Simulation summary

Formula; Space group; Functional; Result
Ba3BiO9Pb2; P-1; r2SCAN meta-GGA; "distance to the convex hull 0.0 meV atom⁻¹; E_coh per atom 4.59 eV per atom; electronic density of states at the Fermi level N(EF) 0.07 per eV per atom; γ_bare 2.6 mJ/(mol K²); ρ 8.14 g/cm³; formation energy per atom including spin-orbit coupling -1.887 eV per atom"
CRu3Sc; Pm-3m; r2SCAN meta-GGA; "distance to the convex hull 0.0 meV atom⁻¹; E_coh per atom 6.41 eV per atom; electronic density of states at the Fermi level N(EF) 0.46 per eV per atom; γ_bare 5.45 mJ/(mol K²); ρ 8.96 g/cm³"
GeInRh2Sr; P4/nmm; r2SCAN meta-GGA; "distance to the convex hull 0.0 meV atom⁻¹; E_coh per atom 4.51 eV per atom; electronic density of states at the Fermi level N(EF) 0.40 per eV per atom; γ_bare 4.65 mJ/(mol K²); ρ 7.94 g/cm³"
Ni5SnTe2; I4/mmm; r2SCAN+rVV10; "distance to the convex hull 0.0 meV atom⁻¹; E_coh per atom 4.34 eV per atom; electronic density of states at the Fermi level N(EF) 0.47 per eV per atom; γ_bare 8.80 mJ/(mol K²); ρ 8.24 g/cm³; formation energy per atom including spin-orbit coupling -0.208 eV per atom"
ordered AgGa2.5Al2.5; C2/m; r2SCAN meta-GGA; "distance to the convex hull 135 meV atom⁻¹; E_coh per atom 3.04 eV per atom; electronic density of states at the Fermi level N(EF) 0.35 per eV per atom; γ_bare 4.92 mJ/(mol K²); ρ 5.49 g/cm³"
Cu8Ga4Y; I4/mmm; r2SCAN meta-GGA; "distance to the convex hull 61 meV atom⁻¹; E_coh per atom 3.78 eV per atom; electronic density of states at the Fermi level N(EF) 0.30 per eV per atom; γ_bare 9.4 mJ/(mol K²); ρ 8.10 g/cm³"
AuZnSn2; R3m; r2SCAN meta-GGA; "distance to the convex hull 144 meV atom⁻¹; E_coh per atom 2.83 eV per atom; electronic density of states at the Fermi level N(EF) 0.40 per eV per atom; γ_bare 3.80 mJ/(mol K²); ρ 9.04 g/cm³; formation energy per atom including spin-orbit coupling 0.022 eV per atom"
Ag3S4Te; Pmn21; r2SCAN+rVV10; "distance to the convex hull 132 meV atom⁻¹; E_coh per atom 3.00 eV per atom; electronic density of states at the Fermi level N(EF) 0.36 per eV per atom; γ_bare 6.72 mJ/(mol K²); ρ 5.14 g/cm³; formation energy per atom including spin-orbit coupling 0.049 eV per atom"
Ge2NiRh; Pmn21; r2SCAN meta-GGA; "distance to the convex hull 0.0 meV atom⁻¹; E_coh per atom 4.88 eV per atom; electronic density of states at the Fermi level N(EF) 0.30 per eV per atom; γ_bare 2.84 mJ/(mol K²); ρ 8.89 g/cm³"
BrCl2Ru; Ama2; r2SCAN+rVV10; "distance to the convex hull 9 meV atom⁻¹; E_coh per atom 3.38 eV per atom; electronic density of states at the Fermi level N(EF) 0.58 per eV per atom; γ_bare 5.48 mJ/(mol K²); ρ 4.44 g/cm³"
Y4Ta2Al3C3; C2/c; r2SCAN meta-GGA; "distance to the convex hull 70 meV atom⁻¹; E_coh per atom 6.04 eV per atom; electronic density of states at the Fermi level N(EF) 0.33 per eV per atom; γ_bare 9.4 mJ/(mol K²); ρ 6.23 g/cm³; formation energy per atom including spin-orbit coupling -0.536 eV per atom"
Zr4RuRh3; I4/mmm; r2SCAN meta-GGA; "distance to the convex hull 66 meV atom⁻¹; E_coh per atom 6.44 eV per atom; electronic density of states at the Fermi level N(EF) 0.79 per eV per atom; γ_bare 14.88 mJ/(mol K²); ρ 9.15 g/cm³"